Computed values

When Ru2TiAl [P4/mmm] is calculated with DFT-r2SCAN, the ħω_p is 5.11 eV, the RMS Fermi velocity is 4.69 ×10⁵ m/s, the product of resistivity and mean free path is 10.2 ×10⁻¹⁶ Ω m², the smallest intraband plasma frequency is 4.51 eV, the largest principal plasma frequency is 5.38 eV and the resistivity scaling figure of merit ρλ for the best axis is 9.65 ×10⁻¹⁶ Ω m².

When Ru2CoSr6O12 [C2/m, No. 12] is calculated with r2SCAN+U, the electron DOS mass mde is 24 m_0, the conduction-band effective DOS at 300 K is 2.9e+21 cm⁻³, the E(next same-spin CB) − E(lowest CB) is 0.00 eV, the mh* is 5.7 m_0, the density of states effective mass of holes is 9.3 m_0 and the effective density of states in the valence band at 300 K is 7.1e+20 cm⁻³.

We ran DFT-r2SCAN on a (110)-oriented surface of Ca2ThMoO12AsP [I41md, No. 109] and found that its surface energy γ is 0.76 J/m2.

When Al_Ca in grossite Al4CaO7 (under the most favorable growth conditions for the defect) is calculated with r2SCAN with HSE06 band edges (remark: further charges may be stable), the ΔEf(q = +1) with the Fermi energy at the VBM is -1.40 eV and the ΔEf(q = -1) with the Fermi energy at the VBM is 9.21 eV.